First-principles data

MnTl2Cl5Br (No. 107), on the lattice of Cs2MnCl5Br; MACE-MPA-0 (machine-learned potential); lowest ω_opt(Γ) (< 0 if imaginary): -25.22 1/cm
In2Bi4S9 (No. 165), Sn on the In site (Sn_In); r2SCAN+rVV10 with HSE06 band edges; number of unpaired electrons in the +1 charge state: 0.00; number of unpaired electrons in the 0 charge state: 1; number of unpaired electrons in the -1 charge state: 0.00
TiCaK2O4 (No. 31); r2SCAN shifted to the HSE06 gap; index of refraction along a at a wavelength of 589 nm: 1.73; refractive index nb at 589 nm: 1.71; c-axis refractive index at 589 nm: 1.73
Sc2C (Fd-3m); PBEsol; compression modulus: 86 GPa
ordered RhSn0.75Si0.25 (No. 6), 119Sn Mössbauer spectrum; r²SCAN; average isomer shift relative to CaSnO3 or SnO2: 1.77 mm/s
Sn2Ba2Sb2As (No. 12); r2SCAN+rVV10; DOS at EF: 0.29 per eV per atom
PbNaRb2F6 (No. 87); r²SCAN; average volume per atom: 18 Å³/atom
Zn4Sr3Si2 (No. 12), at 3 GPa; OFR2; N(E) within ~0.2 eV of EF: 0.426 states/eV per atom
ScS (No. 187); r²SCAN; net magnetization: 0.0 μB per atom
MnSiO3 (P21/c); r²SCAN; E_f: -2.6 eV/atom; vs experiment: MnSiO3 (P-1): formation enthalpy -302.5 kcal/mol (298 K)
ThCs2Br5I (No. 107), +0.8% uniaxial strain along [100]; r²SCAN (remark: without LO-TO splitting); highest phonon wavenumber at q = 0 (without LO–TO splitting): 187 1/cm
ZrS2(0001)/Zr3GeO8(101) interface; r2SCAN+rVV10 with HSE06 band edges; valence band offset ΔEv (positive if lower in Zr3GeO8): 0.95 eV; conduction band offset ΔEc (positive if lower in Zr3GeO8): -3.09 eV
TlNaS (No. 156); PET-OMat-S (machine-learned potential); average volume per atom: 29 Å³/atom
InNaGe2O6 (No. 15), at 300 K; r²SCAN; phonon thermal conductivity: 3.4 W/m·K; monoisotopic lattice thermal conductivity: 3.4 W/m·K; κ_lat (grain size 100 nm): 2.6 W/m·K; lattice thermal diffusivity (D_lat): 1.4 mm²/s; CV: 2.48 MJ/(m³ K); mode-heat-capacity-weighted average anharmonic linewidth as a percentage of frequency: 3.2
BaGeV2O8 (P-3); r²SCAN; hull distance: 0.0 meV/atom; E_coh per atom: 5.75 eV/atom; ρ: 4.27 g/cm3
Ag2PdLiZr8 (No. 139), +3% shear strain between [100] and [001]; PBEsol; N(E) within ~0.4 eV of EF: 0.750 states/eV per atom; elastic strain energy: 3.605 meV/atom; σ_shear: 1.921 GPa